DFT results

crystal, space group, method, N(E) within ~0.2 eV of E_F [states/eV per atom]
cubic AlCa3O, Pm-3m, r2SCAN, 0.658